Computed values

Ca2Ir3Ga5 (Ibam, no. 72)
functional: r²SCAN
remark: metallic, and in good metals electrons carry most of the heat
bulk over shear modulus: 2.52
longitudinal sound speed: 4.45 km/s
transverse sound speed: 2.27 km/s
mean sound speed: 2.54 km/s
Debye temperature: 288 K
minimum lattice thermal conductivity: 0.73 W/(m K)

Mg2Sn2SSe3 (Pmm2)
functional: MN15-L
hole mass (harmonic mean over directions): 0.291 m_e

CaCr2O7 (P2_1, no. 4)
functional: r²SCAN
energy above hull: 41 meV/atom
cohesive energy: 5.04 eV/atom
density: 2.49 g/cm³

Co2(TeO3)F2 (Pnma, no. 62)
functional: r2SCAN+U
electron mass (along a): 3.4 m_e
electron mass (along b): 3.6 m_e
electron mass (along c): 9.3 m_e

Ca2Au17 (R-3m)
functional: r²SCAN
states at the Fermi level: 0.23 per eV per atom

EuNi12B6 (R-3m, no. 166)
functional: r²SCAN
log moment slope with log volume: 0.01
hydrostatic bulk modulus: 194 GPa

a-AlGaO3 on GaN
functional: r2SCAN with hybrid band edges
remark: a learned potential made the glass
hole barrier: 1.45 eV

Sr5P3 (R-3m, no. 166)
functional: r²SCAN
remark: the magnetic order is undecided
largest atomic moment: 0.05 μB
magnetisation: 0.04 T
size of the spin polarisation at Fermi level: 5 %

PtSe2O5 (C2/c, no. 15)
functional: r2SCAN+rVV10 and r2SCAN
mean longitudinal polar phonon: 48 meV

IrPtSnSiSb (Pnma, no. 62)
functional: r2SCAN+rVV10
density: 11.24 g/cm³
energy above competing phases: 163 meV/atom
cohesive energy: 5.38 eV/atom
states at Fermi level: 0.22 per eV per atom

CuAu6Al (I4/mmm, no. 139)
functional: r²SCAN
states at the Fermi level: 0.23 per eV per atom

Ni2PdGe4 (R-3m, no. 166)
functional: r²SCAN
nearest neighbours (Ni–Ge): 2.37 Å
nearest neighbours (Ni–Pd): 2.57 Å

La3NiSiS7 (P1)
functional: r²SCAN
distance to the next valence band of its spin: 0.01 eV

BaAgP3O9 (P2_12_12_1, no. 19)
functional: r²SCAN
energy above hull: 0.0 meV/atom
cohesive energy: 5.27 eV/atom
density: 3.95 g/cm³

HgCd2Se2S (Cmc2_1, no. 36)
functional: r2SCAN+rVV10
bulk modulus: 56 GPa

CaGdPd4In2 (P-6m2, no. 187)
functional: r²SCAN
field gradient Vzz (Ca): -2.09 ×10²¹ V/m²
field gradient's asymmetry (Ca): 0.00
quadrupole coupling size (Ca): 2.07 MHz
highest NQR line (Ca): 0.443 MHz
field gradient Vzz (Gd): -9.09 ×10²¹ V/m²
field gradient's asymmetry (Gd): 0.02